DFT results

## UB4 in P4/mbm
PET-OMat (a learned potential that was trained on PBE), at its own relaxed structure and not DFT's results
cell volume V (Z = 4): 195.0 Å³

## LiHfIrSn in F-43m
PET-OMat-S (machine-learned potential) results
cell volume V: 269.5 Å³
number of atoms in the cell: 16

## CaMg<sub>3</sub>(TeO<sub>3</sub>)<sub>4</sub> in P-1
r²SCAN results
cell volume V: 257.4 Å³
number of atoms in the cell: 20
volume per atom: 12.87 Å³

## KAgSe in P6<sub>3</sub>/mmc
r²SCAN results
cell volume V: 163.7 Å³
number of atoms in the cell: 6

## ZrTi<sub>2</sub>O in Cmmm
r²SCAN+rVV10 results
cell volume V: 117.5 Å³
number of formula units Z: 2

## rhombohedral LaGaO<sub>3</sub>
r²SCAN results
cell volume V (hexagonal axes, Z = 6): 353.7 Å³
volume per atom: 11.79 Å³

## MoSi2-type CuZr<sub>2</sub>
MACE-MPA-0 (machine-learned potential) results
cell volume V: 117.4 Å³
number of atoms in the cell: 6
volume per atom: 19.56 Å³

## Ti3NbAl2C2 in P-6m2
LDA results
cell volume V (16 atoms): 215.3 Å³

## MgAuInTe<sub>3</sub> in P1
PBEsol results
cell volume V (6 atoms): 197.5 Å³

## Hf<sub>3</sub>SnO<sub>8</sub> in P-43m
revPBE results
cell volume V (Z = 1): 138.4 Å³

## rhombohedral Bi
HSE06 results
cell volume V (hexagonal axes): 216.0 Å³
number of atoms in the cell: 6

## TaNb<sub>2</sub>CN<sub>2</sub> in P3m1
PET-MAD-S 1.6 (machine-learned potential) results
cell volume V: 66.66 Å³
number of atoms in the cell: 6
volume per atom: 11.11 Å³

## Sr6Ag3Te8 in R-3m
r²SCAN results
cell volume V (hexagonal axes): 4103 Å³
number of formula units Z: 6

## Cd<sub>2</sub>Mg<sub>2</sub>SeTe<sub>3</sub> in Pmm2
PBE results
cell volume V: 267.6 Å³
number of atoms in the cell: 8
volume per atom: 33.45 Å³

## CuYSn in P6<sub>3</sub>mc
AM05 results
cell volume V: 125.1 Å³
number of formula units Z: 2

## YZr<sub>4</sub>N<sub>4</sub> in I4/m
r²SCAN+rVV10 results
cell volume V: 250.6 Å³
number of atoms in the cell: 18
volume per atom: 13.92 Å³

## Cu<sub>2</sub>Se in Pn-3m
PBEsol results
cell volume V: 136.0 Å³
number of atoms in the cell: 6

## CsCl in R-3m
PBEsol results
cell volume V (hexagonal axes): 202.4 Å³
number of atoms in the cell: 6

## Mg<sub>2</sub>AgGa<sub>7</sub> in P-4m2
r²SCAN results
cell volume V (Z = 1): 189.4 Å³
volume per atom: 18.94 Å³

## Ho<sub>2</sub>Mn<sub>3</sub>Sb<sub>3</sub>O<sub>14</sub> in C2/m
PBE+U results
cell volume V (44 atoms): 546.9 Å³

## defect chalcopyrite CdGa<sub>2</sub>S<sub>4</sub> in I-4
SevenNet-0 (machine-learned potential) results
cell volume V: 330.9 Å³
number of atoms in the cell: 14

## Sn3SiO8 in Pmmm
MACE-MPA-0 (machine-learned potential) results
cell volume V (12 atoms): 137.5 Å³

## Nd3CoGaSe7 in P63
r²SCAN results
cell volume V: 597.8 Å³
number of atoms in the cell: 24
volume per atom: 24.91 Å³

## antifluorite Na<sub>2</sub>Se
PET-OMAD-S (machine-learned potential) results
cell volume V: 312.0 Å³
number of formula units Z: 4
volume per atom: 26.00 Å³

## U<sub>2</sub>Ta in P6/mmm
HSE06 results
cell volume V (3 atoms): 56.79 Å³

## Zn<sub>2</sub>Ti<sub>2</sub>SnO<sub>8</sub> in C2/m
r²SCAN+rVV10 results
cell volume V (Z = 2): 298.4 Å³

## SrCuPtSn2 in I-4m2
PET-OMat-S (machine-learned potential) results
cell volume V (Z = 2): 238.8 Å³
volume per atom: 23.88 Å³

## NaCu<sub>4</sub>S<sub>4</sub> in P-3m1
r²SCAN results
cell volume V: 150.8 Å³
number of formula units Z: 1

## In2AlBAs4 in Amm2
LDA results
cell volume V: 356.1 Å³
number of atoms in the cell: 16

## Li<sub>2</sub>PdIn in F-43m
rev-vdW-DF2 results
cell volume V (16 atoms): 261.2 Å³

## SrCaGa<sub>2</sub>Al<sub>2</sub> in P-6m2
r²SCAN results
cell volume V: 151.8 Å³
number of atoms in the cell: 6
volume per atom: 25.30 Å³

## LaCeIr<sub>4</sub> in R-3m
r²SCAN results
cell volume V (hexagonal axes, Z = 6): 674.3 Å³